According to vdW-DF-cx, YCo3 (R-3m, no. 166) (uniaxial strain ε = +1.6% along [0001]) has a magnetic moment of 0.8 μB/atom. Experimentally, unstrained YCo3 (R-3m) has a saturation moment per atom of 0.38 μB (crystalline, average Co moment).
According to v2-sregTM, PdNi2Cd (P4/mmm) has a magnetic moment of 0.3 μB/atom.
At the r2SCAN+U+rVV10 level, MgMnBr4 (P2/m, no. 10) shows a magnetic moment of 0.0 μB/atom.
According to r²SCAN, Nb5CuB3 (P-1, no. 2) has a magnetic moment of 0.0 μB/atom.